We ran r2SCAN on LiTc3Pd2 in P-6m2 and found that its logarithmic mean energy of the phonons that couple in r2SCAN is 17.2 meV, its London penetration depth without defects in r2SCAN is 49 nm, its coherence length without defects in r2SCAN is 16 nm, its spread of the superconducting gap over the Fermi surface in r2SCAN is 64 % and its product of λ and the phonons' mean square energy in r2SCAN is 408 meV².